Calculated properties

We ran HSEsol on vacancy-ordered double perovskite potassium hexachlorohafnate and found that its net moment per formula unit is 0.00 μB.
When Ni3Ga [Pm-3m] is calculated with PBE, the magnetic moment is 0.73 μB per formula unit.
When Ba4 O1 Zn1 [Cmcm] is calculated with r2SCAN, the net moment per formula unit is 0.00 μB.
We ran r2SCAN on Hf1 Mn1 [Fd-3m] and found that its total spin moment is 0.01 μB/formula unit.
When perovskite KUO3 is calculated with TM (remark: other calculations of this phase find no net moment), the net moment is 1.0 μB per formula unit.
When double perovskite cesium sodium iron chloride [Fm-3m] is calculated with rev-vdW-DF2 (remark: in its own antiferromagnetic order), the total magnetic moment is 0.00 μB per formula unit.
We ran r2SCAN on Cu1 H1 Rh3 [P-3m1] (remark: the magnetic order is undecided) and found that its total magnetic moment is 0.56 μB per formula unit.
We ran revPBE on Fe5Co3Ni2 [Cmmm] (remark: another spin order may be lower) and found that its net moment is 20.50 μB/formula unit.